Within r2SCAN, Sn-119 Mossbauer data on Ir$_{5}$Sn$_{7}$ (space group I4mm) is found to have a ⟨δ⟩ relative to CaSnO$_{3}$ or SnO$_{2}$ of 1.65 mm/s.

Sn-119 Mossbauer data on CsSn (space group P$\bar{4}$3n) was studied in r2SCAN, where its ⟨δ⟩ relative to CaSnO$_{3}$ or SnO$_{2}$ equals 2.27 mm/s.

Within r2SCAN, the 119Sn Mössbauer spectrum of Sr4Sn4O11 (space group P1) is found to have a ⟨δ⟩ relative to CaSnO$_{3}$ or SnO$_{2}$ of 0.63 mm/s.

Sn-119 Mossbauer data on K$_{4}$MgCdSn$_{2}$ (space group P$\bar{6}$m2) was studied in r2SCAN, where its ⟨δ⟩ relative to CaSnO$_{3}$ or SnO$_{2}$ equals 1.97 mm/s.

Within r²SCAN+rVV10, the 119Sn Mössbauer spectrum of SnS2 (space group R-3m) is found to have a ⟨δ⟩ relative to CaSnO$_{3}$ or SnO$_{2}$ of 1.08 mm/s.

Within r2SCAN, Sn-119 Mossbauer data on SrGa$_{2}$Sn$_{4}$ (space group Cmmm) is found to have a ⟨δ⟩ relative to CaSnO$_{3}$ or SnO$_{2}$ of 2.76 mm/s.

Within r2SCAN, Sn-119 Mossbauer data on La$_{4}$Ir$_{2}$Sn$_{3}$Ge$_{2}$ (space group C2/m) is found to have a ⟨δ⟩ relative to CaSnO$_{3}$ or SnO$_{2}$ of 1.90 mm/s.

Within r2SCAN, Sn-119 Mossbauer data on Sr$_{2}$MgAu$_{3}$Sn$_{4}$ (space group P$\bar{4}$m2) is found to have a ⟨δ⟩ relative to CaSnO$_{3}$ or SnO$_{2}$ of 2.01 mm/s.

Sn-119 Mossbauer data on BaIr$_{2}$Sn$_{4}$ (space group Pnma) was studied in r2SCAN, where its ⟨δ⟩ relative to CaSnO$_{3}$ or SnO$_{2}$ equals 1.95 mm/s.

Sn-119 Mossbauer data on Ca$_{2}$Ni$_{4}$AlSn$_{3}$ (space group P$\bar{4}$m2) was studied in r2SCAN, where its ⟨δ⟩ relative to CaSnO$_{3}$ or SnO$_{2}$ equals 1.72 mm/s.